Calculated properties

Q: What does r2SCAN give for CuPtTeO6 (space group C2/c)?
A: The per-axis rms displacement of Cu atoms from equilibrium at 298 K is 0.084 Å, the per-axis rms displacement of Pt atoms from equilibrium at 298 K is 0.059 Å, the per-axis rms displacement of Te atoms from equilibrium at 298 K is 0.060 Å and the per-axis rms displacement of O atoms from equilibrium at 298 K is 0.079 Å.